DFT results

compound  symmetry  functional  result
Pb₈SeS₅Te₂  Fmm2  r²SCAN  volume of the conventional unit cell 1887 Å³; number of formula units Z 4
La₁₂Co₅Al  C2/m  r²SCAN  conventional cell volume (Z = 2) 1002 Å³
YAH (yttrium orthoaluminate)  -  B3LYP  unit cell volume 119.6 Å³; number of atoms in the cell 10
Y4BSe3  Cmmm  LDA  conventional cell volume 347.8 Å³; number of formula units Z 2; volume per atom 21.74 Å³
C30H26N4S4  P-1  r2SCAN+rVV10  unit cell volume (64 atoms) 626.6 Å³
Cs2Bi4Se7  P21/m  r2SCAN+rVV10  unit-cell volume (26 atoms) 860.1 Å³
NbVO4  C2/m  r2SCAN+U  conventional cell volume 308.6 Å³; number of atoms in the cell 24
LaBi2O4I  P4/mmm  r²SCAN  unit cell volume 157.3 Å³; number of atoms in the cell 8
GaGeS₃  P3̄1m  PET-OMAD-S+D3(BJ) (machine-learned potential)  cell volume 191.7 Å³; number of atoms in the cell 10
ordered Ga₀.₈Al₀.₂Sb  Cm  PET-MAD-S 1.6 (machine-learned potential)  volume of the unit cell (20 atoms) 580.6 Å³
pyrite-type platinum dibismuthide  Pa3̄  PET-OMAD-S (machine-learned potential)  conventional cell volume (Z = 4) 303.3 Å³; volume per atom 25.27 Å³
InAlSe₃  P6₃/mmc  PBE  conventional cell volume (Z = 2) 250.5 Å³
Fr₃PuO₄(OH)₂·3H₂O  C2/c  r2SCAN+U  cell volume V 1209 Å³; number of atoms in the cell 84; volume per atom 14.39 Å³
PtNi₃  C2/m  PBE  unit-cell volume (16 atoms) 196.1 Å³
ordered Ta₀.₅Nb₀.₅S₂  I4₁md  r²SCAN  volume of the unit cell (24 atoms) 487.1 Å³
Ti3Ta2Nb7  Immm  r²SCAN  unit cell volume 426.5 Å³; number of atoms in the cell 24
La₃FeGa₃Ge₂  P6̄2m  PET-OMat-S (machine-learned potential)  cell volume 199.4 Å³; number of formula units Z 1
NbCoPt2  Pmmn  r²SCAN  unit cell volume 117.7 Å³; number of atoms in the cell 8; volume per atom 14.71 Å³
molybdenum diphosphide  Cmc2₁  r²SCAN  unit-cell volume 177.1 Å³; number of atoms in the cell 12
AgCu₃Ni₄O₁₂  Im3̄  r2SCAN+U  cell volume 370.8 Å³; number of atoms in the cell 40; volume per atom 9.270 Å³
LuTaC₂  R3̄m  TM  unit cell volume (hexagonal axes, 12 atoms) 147.8 Å³
HfNb₄O₈  Cmce  r2SCANh  conventional cell volume 633.4 Å³; number of atoms in the cell 52
LiYSe₂  I4₁/amd  HSE06  unit cell volume 371.0 Å³; number of atoms in the cell 16
NbCu₂  P6/mmm  HSE06  cell volume V (3 atoms) 41.01 Å³